Computed values

At the r2SCAN and r2SCAN+rVV10 level, Ag2CdSiSe3S (Cm) (remark: signs depend on the cell's orientation) shows a lattice contribution to the linear electro-optic coefficient r51 of 1.47 pm/V, a lattice contribution to the linear electro-optic coefficient r13 of 1.15 pm/V, a lattice contribution to the linear electro-optic coefficient r23 of -1.02 pm/V, a lattice contribution to the linear electro-optic coefficient r42 of -0.98 pm/V, a lattice contribution to the linear electro-optic coefficient r11 of 0.10 pm/V and a lattice contribution to the linear electro-optic coefficient r31 of -0.11 pm/V. According to r2SCAN meta-GGA, Cu2AlBSe4 (I-4, tetragonal) (remark: signs depend on the cell's orientation) has a lattice contribution to the linear electro-optic coefficient r51 of 0.04 pm/V, a lattice contribution to the linear electro-optic coefficient r13 of -0.06 pm/V, a lattice contribution to the linear electro-optic coefficient r41 of 0.29 pm/V and a lattice contribution to the linear electro-optic coefficient r63 of -0.20 pm/V.